First-principles data

crystal & symmetry & functional & result \\
\hline
Nb4Co3Ir & I4/mmm & HSE12s & cell volume (Z = 2) 230.0 Å³ \\
Al$_3$ScN$_4$ & Cm, No. 8 & LDA & unit-cell volume (16 atoms) 177.1 Å³ \\
ZrLa$_2$S$_5$ & Pnma, No. 62 & vdW-DF2 & volume of the unit cell 769.0 Å³; number of formula units Z 4; volume per atom 24.03 Å³ \\
Sc$_4$AsN$_3$ & Cm, No. 8 & PET-MAD-S 1.6 (machine-learned potential) & conventional cell volume (16 atoms) 274.1 Å³ \\
SnLaGe & Cmcm, No. 63 & r2SCAN & unit cell volume (Z = 4) 330.6 Å³; volume per atom 27.55 Å³ \\
Zr$_4$C$_2$TeSe & P$\bar{6}$m2, No. 187 & PBEsol & cell volume 134.3 Å³; number of formula units Z 1 \\
YTaN2O & Ima2 & MACE-MPA-0 (machine-learned potential) & cell volume 254.5 Å³; number of formula units Z 4 \\
Ni$_3$NbSe$_4$ & P$\bar{4}$3m, No. 215 & r2SCAN & conventional cell volume (8 atoms) 168.1 Å³ \\
MgZnSi2N4 & I-4 & r2SCAN & unit cell volume 166.1 Å³; number of formula units Z 2 \\
SrCaP2 & P-62m & r2SCAN+rVV10 & unit cell volume 311.6 Å³; number of atoms in the cell 12 \\
In6Sn8S19 & P1 & r2SCAN & volume of the conventional unit cell (33 atoms) 763.9 Å³ \\
cubic perovskite lead metastannate & Pm$\bar{3}$m, No. 221 & LAK & cell volume V 68.83 Å³; number of formula units Z 1 \\
Al$_2$Ni$_3$Ge & P4/mmm, No. 123 & r2SCAN & unit cell volume (Z = 1) 71.70 Å³ \\
SnCs$_2$Br$_4$I$_2$ & I4/mmm, No. 139 & PET-MAD-S 1.6+D3(BJ) (machine-learned potential) & volume of the conventional unit cell (18 atoms) 680.8 Å³ \\
CdZnAg$_4$Ge$_2$Se$_6$Te$_2$ & Pm, No. 6 & r2SCAN & volume of the conventional unit cell 434.9 Å³; number of formula units Z 1 \\
Pt2Ge & I4/mmm & r2SCAN & volume of the conventional unit cell 99.63 Å³; number of formula units Z 2 \\
AgAuCF6 & P-1 & r2SCAN+rVV10 & volume of the conventional unit cell 969.1 Å³; number of atoms in the cell 72; volume per atom 13.46 Å³ \\
AuInSTe & Cm & PBEsol & volume of the conventional unit cell 228.4 Å³; number of atoms in the cell 8 \\
ZnPt$_3$MgLi & P3m1, No. 156 & r2SCAN & unit cell volume 84.06 Å³; number of formula units Z 1 \\
Nb$_3$SeI$_3$Br$_4$ & P3m1, No. 156 & rev-vdW-DF2 & cell volume V 309.3 Å³; number of atoms in the cell 11; volume per atom 28.12 Å³ \\
TiZrMgO$_5$ & Cmc2$_1$, No. 36 & PBEsol & volume of the conventional unit cell 394.5 Å³; number of formula units Z 4 \\
Ga$_4$NP$_3$ & P3m1, No. 156 & MACE-MPA-0 (machine-learned potential) & volume of the unit cell (8 atoms) 148.6 Å³ \\
Ir$_2$La$_3$ & R$\bar{3}$, No. 148 & r2SCAN & unit cell volume (hexagonal axes, 45 atoms) 1201 Å³ \\
Nb$_2$ScLuSi$_2$ & Ima2, No. 46 & HSE06 & unit cell volume (Z = 8) 916.2 Å³; volume per atom 19.09 Å³ \\
BiLi$_2$SbSe$_4$ & P2/m, No. 10 & HSE06 & unit cell volume (Z = 1) 187.9 Å³ \\
Sr$_2$BaTeS$_2$ & Cc, No. 9 & HSE06 & volume of the unit cell 785.7 Å³; number of atoms in the cell 24 \\
δ′-NbN & P63/mmc & PBE & unit cell volume (4 atoms) 43.64 Å³ \\
TeAsBr & P3m1 & r2SCAN+D3(BJ) & volume of the unit cell 85.99 Å³; number of atoms in the cell 3 \\
CmTi2O6 & C2/m & r2SCAN & cell volume (18 atoms) 223.6 Å³ \\
SnHg$_2$Se$_4$ & I$\bar{4}$, No. 82 & r2SCAN+rVV10 & unit cell volume 394.2 Å³; number of formula units Z 2; volume per atom 28.16 Å³ \\
Al$_4$In$_3$As$_6$Sb & Imm2, No. 44 & PET-MAD-S 1.6 (machine-learned potential) & volume of the conventional unit cell (28 atoms) 728.4 Å³; volume per atom 26.02 Å³ \\
CsTmZnTe3 & Cmcm & r2SCAN & unit-cell volume 868.8 Å³; number of formula units Z 4 \\